Computed values

At the r2SCAN with HSE06 band edges level, Te on Zn's site in Zn2MoO4(TeO3) (space group P21) (site 2a at 0.02 0 0.26) (remark: further charges may be stable) shows a N_unpaired (q = +4) of 0.00, a N_unpaired (q = +2) of 0.00, a N_unpaired (q = 0) of 0.00, a N_unpaired (q = -1) of 1 and a N_unpaired (q = -2) of 0.00.

At the r2SCAN+rVV10 with HSE06 band edges level, a vacant hydrogen site in C9H5N3 (space group P2_1/c) (Wyckoff 4e, x = 0.16, y = 0.6, z = 0.57) shows a N_unpaired (q = +1) of 0.00 and a N_unpaired (q = 0) of 1.

According to r2SCAN with HSE06 band edges, a vacant hydrogen site in H6 Mg1 Sr2 (space group P-3m1) has a N_unpaired (q = +1) of 0.00, a N_unpaired (q = 0) of 1 and a N_unpaired (q = -1) of 0.00.

According to r2SCAN with HSE06 band edges, a vacant boron site in B4 Ba2 Se13 (space group P2_1/c) (Wyckoff 4e, x = 0.48, y = 0.73, z = 0.4) (remark: further charges may be stable) has a N_unpaired (q = +1) of 0.00, a N_unpaired (q = 0) of 1, a N_unpaired (q = -1) of 0.00 and a N_unpaired (q = -2) of 1.